* Cs₂BiPaO₆ (Fm3̄m, no. 225): r2SCAN highest NQR line (O) 2.09 MHz
* BaSr₄Ir (C2/c, no. 15): r2SCAN highest NQR line (Ba) 5.93 MHz
* double perovskite Ba₂SmSbO₆: r2SCAN highest NQR line (O) 1.11 MHz
* Rb₂PbGeI₆ (Fm3̄m, no. 225): r²SCAN+rVV10 highest NQR line (I) 201 MHz
* Rb₂NaLuBr₆ (Fm3̄m, no. 225): r²SCAN+rVV10 highest NQR line (Br) 32.6 MHz
* LiTl₃Zr₃S₈ (R3̄m, no. 166): r2SCAN highest NQR line (Zr) 8.65 MHz
* cubic double perovskite Sr₂AlNbO₆: r2SCAN highest NQR line (O) 0.333 MHz
* NaBaIrH₆ (F4̄3m, no. 216): r2SCAN highest NQR line (H) 0.064 MHz
* double perovskite Ba₂ScNbO₆ (Fm3̄m, no. 225): r2SCAN highest NQR line (O) 0.042 MHz
* Fr2AgSbCl6 (Fm-3m): r²SCAN+rVV10 highest NQR line (Cl) 13.2 MHz